Task: estimate the PBE result for Cs3NaTe (#221).
Answer: computed direct band gap 0.59 eV

Q: What does HSE06 give for RbPtAuS2 (C2/m)?
A: The computed direct band gap is 2.85 eV.

Task: estimate the r2SCAN+D4 result for YSeCl (#11).
Answer: ρ 3.77 g/cm3 and decomposition energy ΔEd (compound minus competing phases) 83 meV per atom

Task: estimate the r2SCAN result for CsLiCd3Te4 (Cm).
Answer: volume per atom 34.7 Å³/atom